We ran PBEsol on HSE06 bands with spin–orbit coupling on GeC in R-3m (-2.4% biaxial strain in the (0001) plane) (remark: doubtful) and found that its electron mobility μ⊥ (perpendicular to the strained plane, T = 300 K) is 762.0 cm² V⁻¹ s⁻¹, its μh (300 K, directional average) is 566.4 cm² V⁻¹ s⁻¹, its ⟨μh⟩ in the strained plane (300 K) is 798.6 cm² V⁻¹ s⁻¹ and its hole mobility μh normal to the plane of strain at 300 K is 101.9 cm² V⁻¹ s⁻¹.

When TiSi3C4 in P-4m2 (-2% biaxial strain in the (001) plane) is calculated with PBEsol on HSE06 bands with spin–orbit coupling (remark: doubtful), the electron mobility μ⊥ (perpendicular to the strained plane, T = 300 K) is 68.27 cm² V⁻¹ s⁻¹.

We ran PBEsol on HSE06 bands with spin–orbit coupling on AlGaP2 in P-4m2 (+3.6% biaxial strain in the (110) plane) (remark: doubtful) and found that its electron mobility μ⊥ (perpendicular to the strained plane, T = 300 K) is 152.6 cm² V⁻¹ s⁻¹.

When CuAu-ordered GaAlN2 in P-4m2 (+1.6% biaxial strain in the (001) plane) is calculated with PBEsol on HSE06 bands with spin–orbit coupling (remark: doubtful), the electron mobility μ⊥ (perpendicular to the strained plane, T = 300 K) is 881.7 cm² V⁻¹ s⁻¹. As measured, Al0.5Ga0.5N (alloy, P63mc) has an electron mobility of 74 cm²/(V s) (film, 4.4e+18 carriers per cm³, n-type, Si-In co-doped).